Simulation summary

## Nb2Al3Co3 (P-4m2)
GGA-PBEsol results
volume of the unit cell (Z = 1): 107.8 Å³

## Ir3Rh2Cu2 (Imm2)
r²SCAN+D3(BJ) results
cell volume: 185.1 Å³
number of atoms in the cell: 14
volume per atom: 13.22 Å³

## FeCoB2 (Pmn21)
PET-OMat-S (machine-learned potential) results
volume of the conventional unit cell: 62.90 Å³
number of atoms in the cell: 8

## HfZrVTe4Se2 (P1)
rVV10 results
conventional cell volume: 252.9 Å³
number of formula units Z: 1
volume per atom: 28.10 Å³